DFT results

an optimally tuned hybrid (PBE-based) run on SrLaInS4 [Pnma] finished: optimally tuned αSR = 27.5 %, second central moment of the Wannier function used in the tuning procedure = 2.33 Å²
an optimally tuned hybrid (PBE-based) run on Cu5Ga2Al3O10 [R-3m] finished: optimally tuned αSR = 27.8 %, second central moment of the Wannier function used in the tuning procedure = 0.71 Å²